Calculated properties

Task: estimate the r²SCAN result for a random alloy of Hf0.625Ti0.375O2 (P21/c).
Answer: formation enthalpy -3.59 eV atom⁻¹

Q: What does r²SCAN give for LiMoO$_{6}$P (Pna2$_{1}$)?
A: The mass density is 3.95 g/cm^3, the decomposition energy ΔE$_{d}$ (compound minus competing phases) is 31 meV atom⁻¹ and the cohesive energy E$_{c}$ is 5.34 eV atom⁻¹.

Q: What does HSE06+SOC give for positive charge carriers (holes) in orthorhombic silicon(IV) sulfide (Ibam)?
A: The highest power factor normalised by the relaxation time at 300 K is 12 ×10¹⁰ W/(m K² s), the highest power factor normalised by the relaxation time at 600 K is 24 ×10¹⁰ W/(m K² s) and the highest power factor normalised by the relaxation time at 900 K is 34 ×10¹⁰ W/(m K² s).

Q: What does HSE give for a (11-20) slab of Gadox (Gd$_{2}$O$_{2}$S) (7.6 Å slab)?
A: The surface electron affinity (EA) is 1.57 eV.

Q: What does r²SCAN give for Sr3Mg5Zn6 (Immm)?
A: The G-modulus is 24.6 GPa, the elastic modulus is 60.7 GPa, the Poisson ratio is 0.23, the mass density is 3.88 g/cm^3, the hydrostatic bulk modulus is 36.9 GPa and the A$_{U}$ is 0.56.

Task: estimate the r²SCAN result for In$_{6}$Ca$_{2}$BaO$_{12}$ (P-6).
Answer: specific isochoric heat capacity c$_{v}$ at T = 298 K 0.391 J g⁻¹ K⁻¹

Q: What does r²SCAN give for Ga$_{5}$Mn$_{2}$Y (I4/mmm)?
A: The density of electronic states at ε$_{F}$ is 0.27 per eV per atom.

Q: What does r²SCAN+SOC give for SnAg$_{2}$CaS$_{4}$ (I-42m)?
A: The ratio of a-axis electrical conductivity to relaxation time at 900 K without doping is 0.0014 ×10¹⁸ per Ω m s and the undoped electrical conductivity over relaxation time along the c axis at 900 K is 0.0015 ×10¹⁸ per Ω m s.

Q: What does r²SCAN give for Zn$_{3}$La$_{3}$Si (Imm2)?
A: The calculated band gap E$_{g}$ is 0.00 eV.

Task: estimate the r²SCAN result for CoSmSi$_{2}$ (Cmcm) (remark: metallic, and in good metals electrons carry most of the heat).
Answer: B/G 1.92, longitudinal speed of sound 5.77 km s⁻¹, transverse sound velocity 3.20 km s⁻¹, average acoustic velocity 3.56 km s⁻¹, θ$_{Debye}$ 415 K and theoretical minimum κ$_{L}$ 1.0 W/m-K

Task: estimate the r²SCAN result for AgPtAsS2 (Cmc21).
Answer: maximum longitudinal piezoelectric stress coefficient 0.52 C m⁻², magnitude of the hydrostatic piezoelectric strain constant 0.1 pC/N and maximum k_t² 0.7 %

Task: estimate the r²SCAN+rVV10 result for ZrPu$_{3}$K$_{4}$Te$_{8}$ (R-3m).
Answer: Pu local moment 5.12 μ_B and Zr local moment 0.21 μ_B